Computed values

With HSE06 hybrid DFT, we obtain for BaMg2Cu3 (P4/mmm) a min. optical phonon freq. at Γ (imag. as negative) of 47.82 cm^-1.
Calculations on MoPt (Pmma) with DFT-LDA yield a min. optical phonon freq. at Γ (imag. as negative) of 94.07 cm^-1.
With r2SCAN meta-GGA, we obtain for Rb2K2Sr3CaSb4 (Fmm2) a min. optical phonon freq. at Γ (imag. as negative) of 32.87 cm^-1, an average high-frequency dielectric constant of 5.416 and a long-wavelength refractive index n_∞ averaged over polarisation directions of 2.327.
With DFT (PBEsol), we obtain for TiNiGa (P-62m) (+1% biaxial strain in the (10-10) plane) a min. optical phonon freq. at Γ (imag. as negative) of 128.3 cm^-1.
Calculations on Ta4FeCo (I422) with r2SCAN meta-GGA yield a min. optical phonon freq. at Γ (imag. as negative) of 86.85 cm^-1.
With DFT (PBEsol), we obtain for BiCrO3 (R-3c) (remark: not the ground state) a min. optical phonon freq. at Γ (imag. as negative) of -143.6 cm^-1.
Calculations on MgBeGe2As4 (I-4) with SOGGA11 yield a min. optical phonon freq. at Γ (imag. as negative) of 49.87 cm^-1.
With HSE06 hybrid DFT, we obtain for Ba2LaAu (P4/mmm) a min. optical phonon freq. at Γ (imag. as negative) of 40.94 cm^-1.